{"compound": "beta′-lithium nickel phosphate", "system": "for T = 300 K", "method": "r²SCAN+U", "size of cubic forces relative to harmonic forces in per cent for classical thermal motion": 14, "percentage of the inverse lifetime of heat-carrying phonons due to four-phonon collisions": 6, "wave-like tunneling share of κL in percent": 4}
{"compound": "Y2Te2S", "space_group": "Ibam", "system": "for T = 300 K", "method": "r²SCAN+rVV10", "size of cubic forces relative to harmonic forces in per cent for classical thermal motion": 18, "percentage of the inverse lifetime of heat-carrying phonons due to four-phonon collisions": 16, "wave-like tunneling share of κL in percent": 9}
{"compound": "ErPtSb", "space_group": "F-43m", "system": "at 600 K", "method": "DFT-r2SCAN", "size of cubic forces relative to harmonic forces in per cent for classical thermal motion": 22, "percentage of the inverse lifetime of heat-carrying phonons due to four-phonon collisions": 14, "wave-like tunneling share of κL in percent": 3}
{"compound": "CaMg2MnSe4", "space_group": "I4/mmm", "system": "at 300 K", "method": "DFT-r2SCAN", "size of cubic forces relative to harmonic forces in per cent for classical thermal motion": 21, "percentage of the inverse lifetime of heat-carrying phonons due to four-phonon collisions": 23, "wave-like tunneling share of κL in percent": 15}
{"compound": "Mg3NiO4 (magnesium nickel oxide)", "space_group": "Cmmm", "system": "for T = 300 K", "method": "r²SCAN+U", "size of cubic forces relative to harmonic forces in per cent for classical thermal motion": 14, "percentage of the inverse lifetime of heat-carrying phonons due to four-phonon collisions": 7, "wave-like tunneling share of κL in percent": 2}
{"compound": "KZn4(BO3)3", "space_group": "P2/c", "system": "for T = 300 K", "method": "DFT-r2SCAN", "size of cubic forces relative to harmonic forces in per cent for classical thermal motion": 16}
{"compound": "ordered Hg0.25Zn0.75O", "space_group": "Pmn2_1", "system": "for T = 300 K", "method": "DFT-r2SCAN", "size of cubic forces relative to harmonic forces in per cent for classical thermal motion": 24, "percentage of the inverse lifetime of heat-carrying phonons due to four-phonon collisions": 20, "wave-like tunneling share of κL in percent": 5}
{"compound": "Ba3P6O6N8", "space_group": "P-3", "system": "at 300 K", "method": "DFT-r2SCAN", "size of cubic forces relative to harmonic forces in per cent for classical thermal motion": 13, "percentage of the inverse lifetime of heat-carrying phonons due to four-phonon collisions": 6, "wave-like tunneling share of κL in percent": 6}
{"compound": "Ba3Fe3NbSi2O14", "space_group": "P321", "system": "at 600 K", "method": "r²SCAN+U", "size of cubic forces relative to harmonic forces in per cent for classical thermal motion": 23, "percentage of the inverse lifetime of heat-carrying phonons due to four-phonon collisions": 14, "wave-like tunneling share of κL in percent": 47}
{"compound": "Ba3GeO5", "space_group": "P4/ncc", "system": "for T = 300 K", "method": "DFT-r2SCAN", "size of cubic forces relative to harmonic forces in per cent for classical thermal motion": 17, "percentage of the inverse lifetime of heat-carrying phonons due to four-phonon collisions": 19, "wave-like tunneling share of κL in percent": 35}
{"compound": "Sr2ZnReO6 (strontium zinc rhenium oxide)", "space_group": "I4/m", "system": "for T = 300 K", "method": "DFT-r2SCAN", "size of cubic forces relative to harmonic forces in per cent for classical thermal motion": 16, "percentage of the inverse lifetime of heat-carrying phonons due to four-phonon collisions": 14, "wave-like tunneling share of κL in percent": 26}
{"compound": "SrCa2S3 (strontium calcium sulfide)", "space_group": "Immm", "system": "for T = 600 K", "method": "DFT-r2SCAN", "size of cubic forces relative to harmonic forces in per cent for classical thermal motion": 23, "percentage of the inverse lifetime of heat-carrying phonons due to four-phonon collisions": 16, "wave-like tunneling share of κL in percent": 5}
{"compound": "Na4OsH6 (sodium osmium hydride)", "space_group": "R-3c", "system": "for T = 300 K", "method": "DFT-r2SCAN", "size of cubic forces relative to harmonic forces in per cent for classical thermal motion": 24, "wave-like tunneling share of κL in percent": 7}
{"compound": "In2MoO6 (indium molybdenum oxide)", "space_group": "P4_2/mnm", "system": "for T = 300 K", "method": "DFT-r2SCAN", "size of cubic forces relative to harmonic forces in per cent for classical thermal motion": 16, "percentage of the inverse lifetime of heat-carrying phonons due to four-phonon collisions": 7, "wave-like tunneling share of κL in percent": 8}
{"compound": "tetradymite (Bi2Te2S)", "space_group": "R-3m", "system": "at 600 K", "method": "r²SCAN+rVV10", "size of cubic forces relative to harmonic forces in per cent for classical thermal motion": 26, "percentage of the inverse lifetime of heat-carrying phonons due to four-phonon collisions": 19, "wave-like tunneling share of κL in percent": 15}
{"compound": "strontium monofluorophosphate", "space_group": "P2_1/c", "system": "for T = 300 K", "method": "DFT-r2SCAN", "size of cubic forces relative to harmonic forces in per cent for classical thermal motion": 14, "percentage of the inverse lifetime of heat-carrying phonons due to four-phonon collisions": 19, "wave-like tunneling share of κL in percent": 17}
{"compound": "Ba2HfTiO6", "space_group": "P4mm", "system": "at 300 K", "method": "DFT-r2SCAN", "size of cubic forces relative to harmonic forces in per cent for classical thermal motion": 14, "percentage of the inverse lifetime of heat-carrying phonons due to four-phonon collisions": 7, "wave-like tunneling share of κL in percent": 5}
{"compound": "Ti2VO4 (titanium vanadium oxide)", "space_group": "Fdd2", "system": "for T = 300 K", "method": "r²SCAN+U", "size of cubic forces relative to harmonic forces in per cent for classical thermal motion": 17, "percentage of the inverse lifetime of heat-carrying phonons due to four-phonon collisions": 3, "wave-like tunneling share of κL in percent": 4}
{"compound": "Zn2SnO4", "space_group": "Cmmm", "system": "at 300 K", "method": "DFT-r2SCAN", "size of cubic forces relative to harmonic forces in per cent for classical thermal motion": 17, "percentage of the inverse lifetime of heat-carrying phonons due to four-phonon collisions": 14, "wave-like tunneling share of κL in percent": 3}
{"compound": "ScIn(PO4)2", "space_group": "I-4m2", "system": "for T = 300 K", "method": "DFT-r2SCAN", "size of cubic forces relative to harmonic forces in per cent for classical thermal motion": 13, "percentage of the inverse lifetime of heat-carrying phonons due to four-phonon collisions": 5, "wave-like tunneling share of κL in percent": 4}